- SnAlAgTe4 in I-4, no. 82: r2SCAN and r2SCAN+rVV10 high-frequency dielectric constant 9.63, ε_ion 2.31, refractive index (RI) 3.10, birefringence δ 0.036, R (below Eg) 0.263, electronic polarizability 40.9 Å³ per formula unit